orthorhombic Bi₅Ca₃Pd₆ (201) in Pmmn / r²SCAN / WF: 4.07 eV
LuZrF7 in P21 / r²SCAN / electron mass parallel to the b-axis: 2.8 m_e / electron effective mass along a: 3.0 m_e
tetragonal Al₂Ba₃O₆ in I4/mmm / PBEsol (remark: doubtful) / electron effective mass: 1.06 m_e
Sc4RhZnGa2 in R-3m / r²SCAN / K_0: 98 GPa
monoclinic Ag₃AsSe₃ in C2/c / HSE06 / calculated min. direct gap: 2.10 eV / calculated band gap in the presence of spin-orbit coupling: 1.99 eV
Nb9O21(PO4) in C2 / r²SCAN / modulus of rigidity: 76.7 GPa / modulus of elasticity in tension: 200 GPa / Poisson ratio (ν): 0.30 / density: 4.48 g cm⁻³ / bulk modulus under hydrostatic loading: 168 GPa / A_U: 1.3
monoclinic Ag₂AsMn₂S₆ in C2/m, C2/m ordering, 56% unlike pairs / PBEsol+DMFT (remark: doubtful: the cells may differ in a second way, such as a distortion that only some of them made, so their differences needn't come from the stated change) / largest screened d-shell local moment in the paramagnetic phase: 2.988 μB / largest instantaneous d-shell moment m_inst: 3.265 μB
orthorhombic CuLaO₃ in Ama2 / r²SCAN / NLO coefficient d_powder: 52.1 pm/V / maximum SHG coefficient d for parallel pump and harmonic polarizations: 87.4 pm/V / nonlinear optical Miller delta δ_M: 0.378 pm/V
Ba4LuMn3O12 in R-3m / r²SCAN+U / electronic density of states at the Fermi level N(E_F): 0.51 per eV per atom
ZnAl in R-3m / r²SCAN+D4 / modulus of rigidity: 31 GPa / modulus of elasticity in tension: 85 GPa
triclinic C₅H₁₁CuN₃O₃ in P1̄ / r²SCAN+rVV10 / Cu-site V_zz: -5.69 ×10²¹ V/m² / EFG asymmetry (Cu): 0.34 / magnitude of e²qQ/h at the Cu site: 30.2 MHz / highest nuclear quadrupole resonance frequency of copper: 15.4 MHz
Na3Sr in Immm / r²SCAN / enthalpy of formation: 0.04 eV per atom
orthorhombic BaNi₂Si in Pmmn / r²SCAN / barium 5d density of states at the Fermi energy per eV per barium atom: 0.39 / nickel 3d density of states at the Fermi energy per eV per nickel atom: 0.36 / silicon 3p density of states at the Fermi energy per eV per silicon atom: 0.26
rhombohedral BaC₄Mg₃O₁₂ in R32, Cl on the O site (Cl_O), Wyck. 9e, frac. coords 0.87 0 0.5, defect's lowest-energy growth limit / r²SCAN with HSE06 band edges / ΔE_f(q = +1) with the Fermi energy at the VBM: -0.17 eV / ΔE_f(q = 0) with the Fermi energy at the VBM: 3.76 eV / ΔE_f(q = -1) with the Fermi energy at the VBM: 8.04 eV
cubic BaNiO₃ in Pn3̄ / HSE06 / calculated energy gap: 1.99 eV
fcc copper(111) on top of trirutile magnesium tantalate (100) / r²SCAN+rVV10 / closest atomic contact across the interface: 1.98 angstrom / interface dipole: -0.261 eV
CsKCd2Sb2 in P-3m1 / r²SCAN+rVV10 shifted to the HSE06 gap / calculated optical absorption onset relative to E_g: 0.01 eV / direct optical absorption onset E_onset at 10 μm⁻¹: 1.15 eV / direct absorption coefficient at 589 nm: 11 per μm / maximum theoretical PV efficiency for a 0.5-micrometer-thick absorber (direct absorption only): 25.5 %
Ba3Ta4O12 in Im-3m, neutral Ba vacancy, Ba-rich / r²SCAN / formation energy without structural relaxation: 3.59 eV / change in total magnetic moment: 0.0 μB
tetragonal FeGaV in I4mm / r²SCAN / volume magnetization μ_0M: 0.20 T / Fermi-level spin polarization: -5 %
tetragonal Al₃NiY₄ in P4/mmm / r²SCAN / magnetic moment: 0.00 μB per atom
tetragonal CMgSc₂Si in P4/mmm / r²SCAN / average QTAIM atomic volume of Sc: 11.2 Å3 / average QTAIM atomic volume of Mg: 5.8 Å3 / average QTAIM atomic volume of Si: 36.7 Å3 / average QTAIM atomic volume of C: 19.1 Å3
zinc oxide (112̄0)/copper(111) interface / r²SCAN+rVV10 / interfacial distance: 2.05 angstrom
trigonal Mg₂P₂Zn in P3m1, native P interstitial (Pᵢ) / r²SCAN with HSE06 band edges / no-phonon line energy for hole trapping by the defect in charge state 0: 0.84 eV / relaxation energy for hole capture in charge state 0: 0.81 eV
hexagonal CaGaSi in P6̄m2 / r²SCAN / Ga–Si nearest-neighbor distance: 2.37 angstrom / Ca–Ga nearest-neighbor distance: 3.23 angstrom